| formula | symmetry | theory | result |
|---|---|---|---|
| BaFeF4 | Cmc21 | revPBE | unit cell volume 399.8 Å³; number of formula units Z 4 |
| SiGe2N4 | P21/m | DFT (PBEsol) | conventional cell volume 163.8 Å³; number of atoms in the cell 14 |
| Hf2TiSi2 | C2/m | PET-OMat-S (machine-learned potential) | volume of the unit cell (20 atoms) 350.4 Å³; volume per atom 17.52 Å³ |
| TmPdGa | Pnma | DFT (r2SCAN) | volume of the unit cell (12 atoms) 225.7 Å³ |